Simulation summary

Compound, Symmetry, System, Method, Remark, Result
Mg₂Al₂Po₅, P3̄m1, -, r²SCAN+rVV10, -, elastic stiffness C11 61.6 GPa; elastic stiffness C12 25.8 GPa; elastic stiffness C13 13.4 GPa; elastic stiffness C33 46.3 GPa; elastic stiffness C44 11.0 GPa; elastic stiffness C14 1.4 GPa
Ba₃W₂O₉, R3̄c, "N at the O position, Wyck. 36f, x/a = -0.0, y/b = 0.16, z/c = 0.09", r²SCAN with HSE06 band edges, further charges may be stable, "zero-phonon line (ZPL) for electron capture at q = 0 3.43 eV; lattice relaxation energy for electron capture by the 0 charge state 1.17 eV; mean energy of the phonons coupled to electron capture by a center of charge 0 60 meV; Huang–Rhys factor S (lower bound, electron capture, q = 0) 19.4; classical nonradiative multiphonon (NMP) barrier for electron capture in charge state 0 1.08 eV; free-to-bound emission peak (radiative electron capture, initial q = 0) 2.25 eV"
zinc-blende CdTe, F-43m, Cl on Te's site next to a vacancy of Cd, DFT-HSE06, shallow levels aren't counted, max. stable charge state 1 e; most negative stable charge state -1 e
In5N2P2As, R3m, +1.6% biaxial strain in the (0001) plane, PET-MAD-S 1.6 (machine-learned potential), -, frequency of the lowest Γ-point optical mode (negative values denote imaginary frequencies) 34.72 1/cm
Ba₂InAl₇, P4̄m2, -, DFT-r2SCAN, -, CIE 1976 lightness 83; a* coordinate in CIELAB color space 0.00; CIE 1976 b* coordinate -3; C* value in CIELAB color space 3
Nb₃MoCu₂Al₆, P3m1, -, DFT-r2SCAN, -, theoretical band-gap energy 0.00 eV
Ni₅PdPt₆, Cmmm, -, DFT-r2SCAN, -, theoretical band gap including spin-orbit coupling 0.00 eV
Sr₂La₂MgRuO₈, P1̄, -, DFT-r2SCAN, -, NN Ru–O separation 1.92 angstrom; NN Mg–O separation 1.95 angstrom; NN La–O separation 2.31 angstrom; NN Sr–O separation 2.41 angstrom
Na3Cd2UO6, C2/m, -, r²SCAN+U shifted to the HSE06 gap, -, lowest photon energy with direct absorption coefficient α_dir ≥ 1 μm⁻¹ 4.65 eV; theoretical absorption edge offset above E_g 1.69 eV; lowest photon energy with direct absorption coefficient α_dir ≥ 10 μm⁻¹ 5.17 eV; coefficient of direct absorption for 589 nm light 0.00 per μm; limiting efficiency of a 0.5-micrometre-thick solar cell based on the direct absorption spectrum 0.0 %
Mo₃Os₂C, P4₁32, -, DFT-r2SCAN, -, B_0 333 GPa
SrYAgTe₂Se, Cmcm, -, r²SCAN with spin–orbit coupling, "The undoped crystal's own electrons and holes change the coefficient by 10 μV/K or more up to 10¹⁸ per cm³ at 900 K, and the second set's often at heavier doping and lower temperature too. Those values hang on the gap, and on giving electrons and holes the same relaxation time. r2SCAN usually makes a gap too narrow. HSE06 gives these bands a gap of 1.37 eV", undoped Seebeck coefficient α at 900 K (scattering rate ∝ DOS) -59 uV/K
MgZn₃Te₄, P4̄3m, H interstitial defect, "the study of a defect (r²SCAN+rVV10, against HSE06's band edges)", -, "defect formation energy E_f (E_F at midgap, most favorable chemical potentials) 2.01 eV"
Cs₂Hg₂GeBr₄, I4/mmm, -, r²SCAN+rVV10, -, formation energy from the elements -1.11 eV per atom
CsFe(CO3)2, R-3, -, r²SCAN+U shifted to the HSE06 gap, -, long-wavelength refractive index 1.74; high-frequency dielectric constant ε_∞ 3.02; index of refraction n for 589 nm light 1.79; long-wavelength birefringence 0.201; birefringence (λ = 589 nm) 0.228; Abbe coefficient 18
BaYAuTe3, Cmcm, -, r²SCAN+rVV10, -, magnetization M 0.00 Bohr magnetons per atom
Mg₆PtIn₂, P31m, -, HSEsol, -, DOS near E_F (about ±0.4 eV) 0.313 states/eV per atom
Zr₆O₁₁, Pmm2, -, DFT-r2SCAN, -, high-frequency dielectric constant ε_∞ 6.63; lattice contribution to the static dielectric constant 61.8; refractive index 2.57; linear birefringence 0.409; sub-bandgap reflectance 0.194; electronic dipole polarizability 31.4 Å³ per formula unit
Y₂RuZn₁₆, R3m, -, DFT-r2SCAN, -, average QTAIM charge of Y 1.65 e; average QTAIM charge of Ru -0.75 e; average QTAIM charge of Zn -0.16 e
Sn4GeSe5, I4, holes, r²SCAN with spin–orbit coupling, "The undoped crystal's own electrons and holes change the coefficient by 10 μV/K or more up to 10¹⁹ per cm³ at 600 K and up to 10²⁰ at 900 K, and the second set's often at heavier doping and lower temperature too. Those values hang on the gap, and on giving electrons and holes the same relaxation time. r2SCAN usually makes a gap too narrow. HSE06 gives these bands a gap of 0.34 eV", thermopower at 600 K for a doping level of 1e+18 cm⁻³ 27 uV/K; thermopower at 600 K for a doping level of 1e+19 cm⁻³ 270 uV/K; thermopower at 600 K for a doping level of 1e+20 cm⁻³ 193 uV/K; thermopower at 600 K for a doping level of 1e+21 cm⁻³ 76 uV/K
L12-ordered Cu₃Ag, -, -, DFT-r2SCAN, -, 1D u_rms(Cu) at 0 K 0.045 angstrom; 1D u_rms(Ag) at 0 K 0.037 angstrom
BaNiTiO₄, P1, -, r²SCAN+U, -, formation energy from the elements -2.76 eV per atom
ZrCoNiAl, F4̄3m, -, DFT-r2SCAN, -, plasma energy 3.26 eV; rms band velocity at the Fermi level 5.70 ×10⁵ m/s; ρλ 27.4 ×10⁻¹⁶ Ω m²; current spin polarization 100 %
Zr₄FeCoP₂, Pm, -, DFT-r2SCAN, -, formation energy from the elements -0.89 eV per atom
Zn2MoO4(SeO3), P21, -, r²SCAN+D3, D3 may have made this false, a-axis lattice constant 5.141 angstrom; cell length b 8.206 angstrom; unit cell dimension c 7.166 angstrom; unit-cell angle β 98.38 °
AlMoO(PO₄)₂, P4/ncc, -, r²SCAN+U, -, "u_rms,∥c(Al, 298 K) 0.081 angstrom; Al RMS displacement ⊥ c at 298 K 0.088 angstrom; u_rms,∥c(Mo, 298 K) 0.102 angstrom; Mo RMS displacement ⊥ c at 298 K 0.063 angstrom; u_rms,∥c(P, 298 K) 0.094 angstrom; P RMS displacement ⊥ c at 298 K 0.072 angstrom"
LiCeOS, P4/nmm, -, DFT-r2SCAN, -, effective mass of electrons 3.20 mₑ
Ca₃Ag₂AuIn₃, P6̄2m, -, DFT-r2SCAN, -, hyperbolic window width 0.00 eV; avg. Im ε_inter for λ from 800 to 2500 nm 38
ZnBeGe2N4, I-4, Zn vacancy, DD-RSH-CAM, -, (4+/3+) CTL above the VBM 0.56 eV; (4+/3+) CTL below the CBM 3.80 eV; (3+/2+) CTL above the VBM 0.58 eV; (3+/2+) CTL below the CBM 3.78 eV; (2+/0) CTL above the VBM 0.71 eV; (2+/0) CTL below the CBM 3.65 eV
Cs₂SrCaI₆, Fm3̄m, -, r²SCAN+rVV10, -, distance to the convex hull 43 meV/atom; cohesive energy per atom 3.29 eV per atom; theoretical density 3.96 g/cc; ΔE_f with SOC -1.825 eV per atom
MnPt₆Al₅, C2/m, -, DFT-r2SCAN, -, elastic stiffness C11 323 GPa; elastic stiffness C12 154 GPa; elastic stiffness C13 140 GPa; elastic stiffness C22 254 GPa; elastic stiffness C23 177 GPa; elastic stiffness C33 254 GPa
YPd₂Si, Pnma, -, DFT-r2SCAN, -, principal component of the electric field gradient at the yttrium site 4.39 ×10²¹ V/m²; η_Q(Y) 0.68; principal component of the electric field gradient at the palladium site -6.33 ×10²¹ V/m²; η_Q(Pd) 0.64; modulus of the palladium nuclear quadrupole coupling e²Qq/h 101 MHz; Pd NQR frequency ν_NQR (highest line) 28.4 MHz
CsSrVF₆, Imma, -, DFT-HSE06, -, max abs(m) in V atomic spheres 1.53 Bohr magnetons